First-principles data

Hf3SnO8 in I-42m, +1.2% biaxial strain in the (001) plane / r2SCAN+D3(BJ)-ATM / min. optical phonon freq. at Γ (imag. as negative): 47.38 cm⁻¹ / mean electronic dielectric constant ε_∞: 4.698 / n_∞ (orientational average): 2.167 / optical anisotropy Δn (n_e − n_o): -0.109
AlGa3P2As2 in P3m1, trigonal, [1-100] axis strained by +2.4%, remaining dimensions unchanged / DFT (r2SCAN) / min. optical phonon freq. at Γ (imag. as negative): 53.77 cm⁻¹
strontium magnesium antimonide Sr2MgSb2 in Cmc21, orthorhombic, [001] axis strained by -2.4%, remaining dimensions unchanged / PET-MAD-S 1.6 (machine-learned potential) / min. optical phonon freq. at Γ (imag. as negative): 62.23 cm⁻¹
Pt2HfS3Se3 in Cm, monoclinic / MACE-MPA-0+D3(BJ) (machine-learned potential) / min. optical phonon freq. at Γ (imag. as negative): 37.15 cm⁻¹
beryllium manganese oxide BeMn2O3 in Imm2, orthorhombic, in the unit cell of BeZn2O3 / DFT (r2SCAN) / min. optical phonon freq. at Γ (imag. as negative): 85.97 cm⁻¹
WRu2Ni in I4/mmm / DFT (r2SCAN) / min. optical phonon freq. at Γ (imag. as negative): 129.3 cm⁻¹
lanthanum iron germanide LaFe2Ge2 in I4/mmm, tetragonal, [100] axis strained uniaxially by +1.6% / DFT (LDA) / min. optical phonon freq. at Γ (imag. as negative): 125.7 cm⁻¹
Sn3S2Se4 in P-3m1, trigonal, under biaxial strain of +3% in the (0001) plane / DFT (LDA) (remark: doubtful: it relaxed to a cell whose proportions differ from the given one's by over 8%) / min. optical phonon freq. at Γ (imag. as negative): 23.87 cm⁻¹
lithium magnesium thorium telluride Li2MgThTe4 in P2/m, monoclinic / DFT-PBEsol / min. optical phonon freq. at Γ (imag. as negative): 42.15 cm⁻¹
intermetallic MnPd2In in Fm-3m, cubic, under an applied pressure of 2.5 GPa / DFT (r2SCAN) / min. optical phonon freq. at Γ (imag. as negative): 119.8 cm⁻¹
SiC (carborundum) in Cmmm, orthorhombic, under an applied pressure of 3 GPa / PBEsol+D3(BJ) / min. optical phonon freq. at Γ (imag. as negative): 223.0 cm⁻¹
YPd2ZnGa2 in P-3m1 / DFT-PBEsol / min. optical phonon freq. at Γ (imag. as negative): 84.70 cm⁻¹ / phonon resistivity ρ_ph perpendicular to c at T = 300 K: 25.45 μΩ-cm / phonon-limited electrical resistivity ρ_c at 300 K: 43.18 μΩ-cm / dimensionless electron–phonon coupling λ_el-ph: 0.695 / mean free path of electrons at 300 K: 4.556 nm
Cd5S3Te2 in Imm2, orthorhombic / DFT (r2SCAN) / min. optical phonon freq. at Γ (imag. as negative): 31.32 cm⁻¹ / directionally averaged lattice thermal conductivity κ_L at 300 K: 3.874 W/mK / isotropic average of the lattice thermal conductivity tensor at 300 K in the absence of isotopic disorder: 3.932 W/mK
intermetallic Pt2AgAu5 in I4/mmm, tetragonal, [110] axis strained by -3%, remaining dimensions unchanged / EAM (force field) / min. optical phonon freq. at Γ (imag. as negative): 51.41 cm⁻¹
Pb5MgSSe5 in P2/m, monoclinic / hybrid DFT (HSE06) / min. optical phonon freq. at Γ (imag. as negative): 15.18 cm⁻¹
calcium tin telluride Ca2SnTe3 in Immm, orthorhombic, [010] axis strained uniaxially by -1% / DFT (r2SCAN) / min. optical phonon freq. at Γ (imag. as negative): 30.78 cm⁻¹ / mean electronic dielectric constant ε_∞: 10.92 / n_∞ (orientational average): 3.304
V4NiPd in Cmmm, -1.5% biaxial strain in the (001) plane / hybrid DFT (HSE06) / min. optical phonon freq. at Γ (imag. as negative): 98.73 cm⁻¹
intermetallic NbVPd2 in P4/mmm, tetragonal, in the unit cell of TaNbPd2 / DFT-PBEsol / min. optical phonon freq. at Γ (imag. as negative): 89.93 cm⁻¹
SrCa2F6 in P-31m, +1.6% biaxial strain in the (0001) plane / hybrid DFT (HSE06) / min. optical phonon freq. at Γ (imag. as negative): 79.74 cm⁻¹
AgSn2 in Fm-3m, +1.6% biaxial strain in the (111) plane / PET-OMAD-S (machine-learned potential) / min. optical phonon freq. at Γ (imag. as negative): 92.69 cm⁻¹
intermetallic MoNi2 in Cmcm, orthorhombic / DFT-PBEsol / min. optical phonon freq. at Γ (imag. as negative): 99.51 cm⁻¹
intermetallic RuBi2 in Fm-3m, cubic / DFT-PBEsol / min. optical phonon freq. at Γ (imag. as negative): 111.5 cm⁻¹
InAsS4 in I-4, tetragonal / r2SCAN+D4 / min. optical phonon freq. at Γ (imag. as negative): 78.72 cm⁻¹ / mean electronic dielectric constant ε_∞: 5.429 / n_∞ (orientational average): 2.330 / optical anisotropy Δn (n_e − n_o): 0.067
intermetallic Ni2AuCu3 in P4/mmm, tetragonal / EAM (force field) (remark: doubtful: it relaxed to a cell whose proportions differ from the given one's by over 8%) / min. optical phonon freq. at Γ (imag. as negative): 89.33 cm⁻¹
L10 IrTi / GAM / min. optical phonon freq. at Γ (imag. as negative): 228.9 cm⁻¹
Zn2GeO4 (zinc orthogermanate) in I-42m, tetragonal / DFT-PBEsol / min. optical phonon freq. at Γ (imag. as negative): 133.8 cm⁻¹ / directionally averaged lattice thermal conductivity κ_L at 300 K: 16.49 W/mK / κ_L (⊥ c, 300 K): 13.25 W/mK / κ_ph ∥ c at 300 K: 22.96 W/mK / isotropic average of the lattice thermal conductivity tensor at 300 K in the absence of isotopic disorder: 17.20 W/mK
intermetallic ScCuPb in P63mc, hexagonal / PET-OMat-S (machine-learned potential) / min. optical phonon freq. at Γ (imag. as negative): 71.37 cm⁻¹
XeF2 (xenon(II) fluoride) in I4/mmm, tetragonal / rVV10 / min. optical phonon freq. at Γ (imag. as negative): 125.0 cm⁻¹
CaLaAuCu in Amm2 / DFT (r2SCAN) / min. optical phonon freq. at Γ (imag. as negative): 79.22 cm⁻¹
strontium magnesium hydride SrMg2H6 in P4/mmm, tetragonal, under an applied pressure of 12 GPa / DFT-PBEsol / min. optical phonon freq. at Γ (imag. as negative): -320.6 cm⁻¹ / mean electronic dielectric constant ε_∞: 4.021 / n_∞ (orientational average): 2.005 / optical anisotropy Δn (n_e − n_o): -0.140
pyrochlore calcium pyrotantalate / GAM / min. optical phonon freq. at Γ (imag. as negative): -88.27 cm⁻¹ / mean electronic dielectric constant ε_∞: 4.843 / n_∞ (orientational average): 2.201 / optical anisotropy Δn (n_e − n_o): 0.000
intermetallic TaW3Mo4 in Pmmm, orthorhombic / hybrid DFT (HSE06) / min. optical phonon freq. at Γ (imag. as negative): 103.6 cm⁻¹